Simulation summary

Within r²SCAN, TiFeRh2 [P4/mmm] is found to have an E_hull of 46 meV atom⁻¹, a cohesive energy of the solid of 5.62 eV atom⁻¹, a N(EF) of 0.77 per eV per atom, a Sommerfeld constant without mass enhancement of 7.20 mJ/(mol K²) and a volumetric mass density of 9.33 g/cc.

Within r²SCAN, tetragonal Au2Zr2Mg [P4/mbm, tetragonal] is found to have an E_hull of 17 meV atom⁻¹, a cohesive energy of the solid of 4.52 eV atom⁻¹, a N(EF) of 0.62 per eV per atom, a Sommerfeld constant without mass enhancement of 7.30 mJ/(mol K²), a volumetric mass density of 9.71 g/cc and a formation energy with SOC of -0.575 eV atom⁻¹.